Computed values

## Cr3Si-type V$_3$Pt
MS-PBEl results
electronic density of states near the Fermi level (within about 0.2 eV): 1.355 states/eV per atom

## Na$_3$Dy$_2$BiTe$_6$ in #12
r²SCAN+rVV10 results
volume: 31 Å³/atom

## Cd$_4$HgZnS$_6$ in #156, lattice parameters set to Cd$_4$HgZnSe$_6$ values
Stillinger-Weber (force field) results
remark: without LO-TO splitting
highest optical phonon frequency at Γ: 385 cm-1

## I4/mcm TiSb2(110) on Fm-3m Ba2MgWO6(111)
r²SCAN+rVV10 results
remark: this method failed a lab check: work of separation
W$_{sep}$: 0.70 J/m^2

## ZnCoF$_6$ in #148
r²SCAN+U results
average spin moment per Co atom including induced moments: 1 μB

## Sc$_2$MgGa$_3$ in #69
r2SCAN results
resistivity–mean free path product along the worst axis: 25.7 ×10⁻¹⁶ Ω m²

## Tb3WO6(BO3) in P63
r2SCAN results
remark: 4f levels left out
energy above the convex hull: 3 meV/atom
volumetric mass density: 8.11 g cm⁻³
ΔH$_f$ (incl. SOC): -3.335 eV/atom

## BaTaO$_3$ in #221
r²SCAN+rVV10 results
calculated electronic band gap: 0.0 eV

## Cs2KTaPo4 in I-42m
r²SCAN+rVV10 results
remark: One compound that might be among its lowest competing phases, Ta21Po13 (structure by analogy, space group P6mm, with 136 atoms in its primitive cell), went uncalculated, so the energy above the hull may be too low
energy above the convex hull: 20 meV/atom

## HgTa2O6 in P42/mnm, -3% biaxial strain in the (001) plane
HSE06 results
ε$_{zz}$ (z normal to the (001) plane): 3.150 %

## C18H24F12N8NiP2 in P-1
r²SCAN+rVV10 results
energy above the convex hull: 205 meV/atom
E$_{coh}$: 4.62 eV/atom
volumetric mass density: 1.92 g cm⁻³

## hydrogen trititanate in #12, negative charge carriers (e⁻)
r²SCAN with spin–orbit coupling results
thermopower at 600 K for a doping level of 1e+18 cm⁻³: -742 uV/K
thermopower at 600 K for a doping level of 1e+19 cm⁻³: -544 uV/K
thermopower at 600 K for a doping level of 1e+20 cm⁻³: -345 uV/K
thermopower at 600 K for a doping level of 1e+21 cm⁻³: -146 uV/K

## silver indium sulfide (110)/praseodymium scandate (100)
r²SCAN+rVV10 with HSE06 band edges results
remark: 4f levels left out
VBO (AgInS$_2$ − PrScO$_3$): 1.62 eV
CBO (AgInS$_2$ − PrScO$_3$): -3.00 eV

## Cu$_3$TaTe$_2$S$_2$ in #35
r2SCAN results
remark: without LO-TO splitting
highest optical phonon frequency at Γ: 409 cm-1

## Hf$_2$Fe$_3$Ir in #194, 193Ir Mössbauer spectrum
r2SCAN results
Ir IS vs. Ir metal: 1.80 mm/s

## Ti$_3$Mn in #225
r2SCAN results
bulk elastic modulus: 90 GPa